{"compound": "trigonal MnGeTeO6", "space_group": "P-31c, trigonal", "method": "r²SCAN+U shifted to the HSE06 gap", "onset of direct absorption at 1 per μm [eV]": 4.10, "calculated onset above band gap [eV]": 0.75, "onset of direct absorption at 10 per μm [eV]": 4.85, "direct absorption at 589 nm [per μm]": 0.00, "efficiency of an ideal solar cell 0.5 μm thick by direct absorption [%]": 0.4}
{"compound": "(100) orthorhombic ordered Zr0.5Ti0.5AsTe surface", "space_group": "Imm2, orthorhombic", "system": "7.2 Å thick film", "method": "TM", "remark": "doubtful: it includes the strain energy of another functional's geometry", "surface energy [J/m2]": 1.30}
{"compound": "monoclinic Co3(BO3)(PO4)", "space_group": "Cm, monoclinic", "method": "PBEsol+DMFT at 600 K", "magnetic ions' share of the states at the poorer edge of the gap by DMFT, taken as 0 if there is no gap or a wide band sets it [%]": 88}
{"compound": "cubic CoPt7", "space_group": "Fm-3m, cubic", "method": "r²SCAN", "electrons per atom (filled shells, Co 3d)": 7.5, "band centre from the Fermi level (filled shells, Co 3d) [eV]": -2.91, "electrons per atom (filled shells, Pt 5d)": 8.9, "band centre from the Fermi level (filled shells, Pt 5d) [eV]": -3.55}
{"compound": "rhombohedral Rb3NaU3S8", "space_group": "R-3m, rhombohedral", "method": "r²SCAN+rVV10", "nearest neighbours (U–S) [Å]": 2.69, "nearest neighbours (Na–S) [Å]": 2.89, "nearest neighbours (Rb–S) [Å]": 3.29}
{"compound": "TiMnCoGa", "space_group": "F-43m", "system": "-2.4% biaxial strain in the (001) plane", "method": "MACE-MPA-0 (machine-learned potential)", "volume [Å³/atom]": 12.5}
{"compound": "hexagonal HfScAl", "space_group": "P6_3/mmc, hexagonal", "method": "r²SCAN", "volume [Å³/atom]": 20.3}
{"compound": "Mg2In3Sn2", "space_group": "P-1", "method": "r²SCAN", "states at the Fermi level [per eV per atom]": 0.42}
{"compound": "trigonal RbKIrF6", "space_group": "P312, trigonal", "method": "r²SCAN shifted to the HSE06 gap", "refractive index at 589 nm (across c)": 1.48, "refractive index at 589 nm (along c)": 1.46}
{"compound": "monoclinic C8H12CuN6O6S2", "space_group": "P2_1/c, monoclinic", "method": "r²SCAN+rVV10", "nearest neighbours (C–H) [Å]": 1.09, "nearest neighbours (O–N) [Å]": 1.22, "nearest neighbours (C–N) [Å]": 1.30, "nearest neighbours (C–S) [Å]": 1.71, "nearest neighbours (Cu–N) [Å]": 1.96}
{"compound": "chalcopyrite-type ZnGeP2", "system": "temperature: 300, mass of: Zn, mass: 9.0", "method": "Boltzmann equation in r²SCAN, with Zn's mass set to 9", "mean lattice thermal conductivity at 300 K by the Boltzmann equation in r2SCAN, with one element's mass changed [W/(m K)]": 50.66, "lattice thermal conductivity in its best direction at 300 K by the Boltzmann equation in r2SCAN, with one element's mass changed [W/(m K)]": 50.92, "lattice thermal conductivity in its worst direction at 300 K by the Boltzmann equation in r2SCAN, with one element's mass changed [W/(m K)]": 50.53, "ratio of the best direction's lattice thermal conductivity to the worst's at 300 K by the Boltzmann equation in r2SCAN, with one element's mass changed": 1.01, "mean lattice thermal conductivity with one isotope of each element at 300 K by the Boltzmann equation in r2SCAN, with one element's mass changed [W/(m K)]": 58.01, "mean width of the phonons, as a share of their frequency, at 300 K by the Boltzmann equation in r2SCAN, with one element's mass changed [%]": 0.36}
{"compound": "tungstenite (WS2)", "space_group": "P6_3/mmc, hexagonal", "system": "C(S) defect, at the allowed chemical potentials that minimize its formation energy", "method": "r²SCAN+rVV10 with HSE06 band edges", "remark": "further charges may be stable", "formation energy with Fermi level in mid gap [eV]": 2.50}